DFT results

Formula & Symmetry & Theory & Hole conductivity effective mass (HSE06 bands) [m_e] \\
\hline
Cd$_2$SSe & P3m1, #156 & a thermal average over PBEsol's bands (fitted to HSE06's, with spin-orbit coupling) & 0.706 \\
HgCd2BeTe4 & I-42m & a thermal average over PBEsol's bands (fitted to HSE06's, with spin-orbit coupling) & 0.543 \\